Calculated properties

compound & symmetry & functional & total magnetization [μB per formula unit] \\
\hline
InCr$_5$S$_8$ (indium chromium sulfide) & P1 & r2SCAN & 0.00 \\
BeO & P42/mnm & r2SCAN & 0.00 \\
B27 FeB & - & LDA & 1.22 \\
Au2Se & Pn-3m & r2SCAN & 0.00 \\